r2SCAN run on CaPt2O4 (calcium platinum oxide) in P42/mmc, no. 131 finished: net spin moment with SOC = 0.00 μB per formula unit
r2SCAN+U+rVV10 run on PaTiCl6 (protactinium titanium chloride) in C2/m, no. 12 finished: [101] hole mass = 11 m₀
r2SCAN+rVV10 run on CsAg2TiCl8 (cesium silver titanium chloride) in P-1, no. 2 finished: energy above the convex hull = 64 meV/atom, cohesive energy (E_coh) = 3.31 eV atom⁻¹, ρ = 3.49 g/cm³
HSE06 run on ordered FrTlI0.5Br1.5 in Pm, no. 6 finished: E_mix (ref. FrTlBr2 and FrTlI2, both R-3m) = 4.771 meV/atom
r2SCAN+SOC run on IrRh2Zn intermetallic in I-4m2, no. 119, (100) facet, 5.7 Å thick film finished: vacuum work function = 5.02 eV
HSE03 run on Hf2Nb2CN3 in P4/mmm, no. 123 finished: DOS near EF (about ±0.4 eV) = 0.367 states/eV per atom
r2SCAN run on ZnO (0001)/NbPt2 interface finished: energy per unit interface area = 0.26 J m⁻²
r2SCAN run on La4AuZn3 intermetallic in P4/mmm, no. 123 finished: resistivity–mean free path product along the worst axis = 28.6 ×10⁻¹⁶ Ω m²
MS2 run on MgZn4S4Te in I-4m2 (remark: doubtful: it includes the strain energy of another functional's geometry) finished: E_form = -0.83 eV atom⁻¹
r2SCAN+rVV10 run on I-42d ZnSiAs2(110) on Fd-3m Si(110) (remark: not checked against measurements) finished: VBM of ZnSiAs2 relative to Si = -0.14 eV, CBM of ZnSiAs2 relative to Si = 0.44 eV
PBEsol + SOC run on ThPd2Ge2 (thorium palladium germanide) in I4/mmm, no. 139 finished: root-mean-square Fermi velocity = 0.62 ×10⁶ m/s, Allen–Dynes logarithmically averaged phonon energy = 9.8 meV, ħω̄_2 = 13 meV, λ⟨ω²⟩ = 83 meV², phonon energy ħω where cumulative λ(ω) reaches λ/2 = 9.0 meV, high-energy cut-off of the phonon spectrum = 33 meV
r2SCAN+rVV10 run on C20H12Cd3N2O12 in P-1, no. 2 finished: energy above the convex hull = 169 meV/atom, cohesive energy (E_coh) = 5.26 eV atom⁻¹, ρ = 2.84 g/cm³
PET-OMat-S (machine-learned potential) run on ScLiSTe in R-3m, no. 166 (remark: without LO-TO splitting) finished: maximum zone-center phonon frequency (no LO-TO splitting) = 322 cm-1
r2SCAN+rVV10 run on Bi3GaTe6 (bismuth gallium telluride) in R-3m, no. 166 finished: net spin moment = 0.00 Bohr magnetons per atom
HSE06 run on CaMoO3 in P21/c finished: electronic dielectric constant = 7.06, optical index n = 2.66, birefringence δ = 0.524, reflectance in the transparent region below the gap = 0.205, clamped-ion polarisability = 9.58 Å³ per formula unit
r2SCAN run on Ni12In3Sb in P4/mmm finished: electric field gradient (EFG) Vzz at antimony nuclei = 1.44 ×10²¹ V/m², asymmetry parameter η of the Sb EFG tensor = 0.00, magnitude of CQ(Sb) = 18.9 MHz, maximum antimony nuclear quadrupole resonance (NQR) frequency = 5.68 MHz